Crystal	Space group	System	Functional	Remark	Average electron effective mass [m_0]
Ag2CdGeSe4	I-4	-	r2SCAN+D3(BJ)-ATM	-	0.08
SrPb₂Te₃	P3̄m1	-	PBEsol	-	0.16
ordered MgGa₀.₅Al₁.₅O₄	R3m	under biaxial strain of -2.4% in the (101̄0) plane	PBEsol	-	0.35
Ga₅C₃N	P6₃mc	-	PBEsol	doubtful	0.14
Rb2HfTeO6	Fm-3m	-	r²SCAN	-	0.44
Ca₄Zn₃FeSi₈O₂₄	P1	-	r2SCAN+U	-	0.43
ordered GeS₀.₅Te₀.₅	Pmc2₁	-	HISS	doubtful	0.23
CsAuP₂S₇	C2/c	-	r2SCAN+rVV10	-	2.90
Ca₃GaP₃	Cmce	-	r²SCAN	-	0.54
Cs2KUSe4	P2/m	-	r2SCAN+rVV10	-	7.80
CoP₂O₇	P1̄	-	r2SCAN+U	-	13.00
HfPoSe₄	P2/m	-	LAK	doubtful	0.30
Ba3V(BO3)3	R-3	-	r2SCAN+U	-	9.10
CsAg₂RhF₆	R3̄	-	TASK	-	2.97
MgCN₂	R3̄m	-1.5% (112̄0) biaxial strain, out-of-plane dimension fixed	r²SCAN	doubtful	0.95
PN4H8I	P4/nbm	-	r2SCAN+rVV10	-	0.42
CaGeTe₂	P4/mmm	-	PBEsol	-	0.09
As₂S₃	P1̄	+1.5% strain applied along the [010] axis	rev-vdW-DF2	-	0.67
ZnPb₄SeTe₄	Imm2	-	PBEsol	doubtful: the gap is so narrow that the bands may be inverted	0.54
TlErMgBr6	P-31c	-	r2SCAN+rVV10	-	0.90
MgVO₂	R3̄m	-	r2SCAN+U	-	0.41
Rb2Ce2NpS6	C2/m	-	r2SCAN+rVV10	-	22.00
Sc₂VTe₄	Cm	-	r2SCAN+rVV10	-	0.82
Cd₃PI₂Br	Pm	-	r2SCAN+rVV10	-	0.23